According to r2SCAN, La3NiAu3 (No. 44) has a DOS at EF of 0.69 per eV per atom.